DFT results

With GGA-PBEsol, we obtain for tetragonal ZrPt₂Si₂ [I4/mmm] a cell volume (Z = 2) of 157.9 Å³ and a volume per atom of 15.79 Å³.
Calculations on orthorhombic Mo₄₁C₃₈ [Imm2] with GGA-PBEsol yield a unit cell volume (158 atoms) of 1638 Å³.
With PET-OMat-S (machine-learned potential), we obtain for tetragonal MoZrN₂ [P4/mmm] a volume of the conventional unit cell of 44.46 Å³ and a number of formula units Z of 1.
Calculations on monoclinic Pt₃Te₂Se₄ [Cm] with r2SCAN+D3(BJ) yield a volume of the conventional unit cell (18 atoms) of 395.6 Å³.
With GGA-PBEsol, we obtain for tetragonal NaLaHfSnO₆ [I4̄] a conventional cell volume of 259.4 Å³ and a number of atoms in the cell of 20.
With LDA, we obtain for RuCo2Al [Fm-3m] a volume of the conventional unit cell (16 atoms) of 186.3 Å³ and a volume per atom of 11.65 Å³.
Calculations on hexagonal V₄AlC₂P [P6̄m2] with r²SCAN yield a cell volume of 91.65 Å³ and a number of atoms in the cell of 8.
Calculations on Cs2CrCl4 [I4/mmm] with r2SCAN+rVV10 yield a cell volume (14 atoms) of 425.3 Å³.
Calculations on HfCo2Ga [Fm-3m] with GGA-PBEsol yield a cell volume (Z = 4) of 210.6 Å³.
Calculations on hexagonal close-packed nickel with GGA-PBE yield a conventional cell volume of 21.82 Å³ and a number of atoms in the cell of 2.
Calculations on CrB-type YSi [Cmcm] with PBE+D3 yield a unit-cell volume (Z = 4) of 167.9 Å³ and a volume per atom of 20.99 Å³.
Calculations on trigonal Ga₃NAs₂ [P3m1] with GGA-PBEsol yield a cell volume V (6 atoms) of 112.6 Å³.
With r²SCAN, we obtain for ZnIrCl6 [R-3] a unit cell volume (hexagonal axes, Z = 3) of 503.6 Å³.
Calculations on tetragonal AgGa₂AsS₂ [P4̄m2] with HSEsol yield a unit cell volume (12 atoms) of 257.6 Å³.
Calculations on monoclinic Cu₂ZnGeTe₃S [Cm] with GGA-PBEsol yield a unit cell volume of 388.0 Å³, a number of formula units Z of 2 and a volume per atom of 24.25 Å³.
With optPBE-vdW, we obtain for rhombohedral Hf₄Te₃SH₄Br₄ [R3m] a conventional cell volume (hexagonal axes, Z = 3) of 1014 Å³ and a volume per atom of 21.12 Å³.